We ran r²SCAN+rVV10, harmonic, at constant volume on Mg2PtAg in Fm-3m, #225 and found that its harmonic heat capacity at 298 K by r2SCAN is 93.2 J/(mol K).